1. zinc-blende gallium monophosphide (GaP): PBEsol directionally averaged linear coefficient of thermal expansion (CTE) at 300 K 4.907 ppm/°C, mean Gruneisen parameter ⟨γ⟩ (300 K) 0.697, isobaric heat capacity at 300 K 43.76 J/(mol K), entropy at 298.15 K 52.40 J/(mol K); vs observed: linear thermal expansion coefficient = 5.3 10⁻⁶/K (cubic), Grüneisen parameter = 0.76 (high-temperature value, thermal expansion), heat capacity = 44.4 J/(mol K) (298 K), standard entropy = 52.3 J/(mol K) (cubic, 298 K)
2. Na2(N3)I (P21/c), element: N: PET-MAD, harmonic (on a structure that the potential relaxed and DFT didn't) upper edge divided by lower edge of the lowest-frequency gap in the phonon spectrum computed with a machine-learning force field (1 without a gap) 2.75, ZPE (MLIP) 69.4 meV/atom, harmonic lattice entropy at 298 K from ML force field phonons 190.2 J/(mol K), harmonic heat capacity at 298 K by a learned potential 120.0 J/(mol K), MLIP-predicted mean nitrogen phonon frequency 630 1/cm, rms displacement of N along one axis at 298 K from a machine-learned potential 0.161 Å